At the derived from displacements and Berry phases for the dielectric response (r2SCAN+U) level, Gd3CuO6 [P-1] shows a lowest polar phonon frequency of 73 cm-1.